Q: What does HSE06 with spin–orbit coupling give for p-type conduction in BaCuSF (space group P4/nmm)?
A: The maximum power factor divided by relaxation time at 300 K is 16 ×10¹⁰ W/(m K² s), the maximum power factor divided by relaxation time at 600 K is 29 ×10¹⁰ W/(m K² s) and the maximum power factor divided by relaxation time at 900 K is 40 ×10¹⁰ W/(m K² s).

Task: estimate the r2SCAN result for SrAg2InF8 (space group P-1).
Answer: convex hull distance ΔE_hull 52 meV/atom, energy of cohesion 3.91 eV per atom and density ρ 5.56 g/cc

Q: What does r2SCAN+rVV10 give for KAc2Cl7 (space group R-3m)?
A: The splitting of the top two valence bands is 0.00 eV.

Task: estimate the PBEsol result for GaAl4P4As (space group R3m) (remark: without LO-TO splitting).
Answer: ω_max(Γ) 455 cm-1

Task: estimate the r2SCAN+rVV10 shifted to the HSE06 gap result for Na2TlPuI6 (space group R3).
Answer: computed offset of the absorption onset above the band gap 0.24 eV, photon energy at which the direct absorption coefficient reaches 10 μm⁻¹ 4.81 eV, coefficient of direct absorption for 589 nm light 0.00 per μm and ideal solar conversion efficiency of a 0.5 micron thick PV cell without phonon-assisted absorption 4.6 %

Task: estimate the SCAN result for Cd4SnS5 (space group I4/mmm).
Answer: average DOS within approximately ±0.2 eV of the Fermi level 0.085 states/eV per atom

Task: estimate the r2SCAN with HSE06 band edges result for a V_{O} center in ordered Sr0.8Ca0.2O (space group I4/m) (site 2b, x/a = 0, y/b = 0, z/c = 0.5) (remark: further charges may be stable).
Answer: zero-phonon line for electron capture in charge state +2 2.45 eV, Franck-Condon shift dFC for capture of an electron by a center of charge +2 0.85 eV, mean phonon energy ħω for electron capture at q = +2 45 meV, lower limit of the Huang-Rhys parameter for electron capture at q = +2 18.8, classical energy barrier to non-radiative electron capture by the defect in charge state +2 0.76 eV and PL peak position for radiative electron capture by the +2 charge state 1.60 eV

Q: What does r2SCAN give for LiZr3In4 (space group P4/mmm)?
A: The shortest Li–In distance is 2.83 angstrom and the shortest Zr–In distance is 3.11 angstrom.